DFT results

Al36MnTi36Zr35 (No. 166) by r2SCAN meta-GGA -> unit-cell volume (hexagonal axes, Z = 3) 5984 Å³, volume per atom 18.47 Å³
CSc5 (No. 166) by r2SCAN+rVV10 -> cell volume V (hexagonal axes, 18 atoms) 387.2 Å³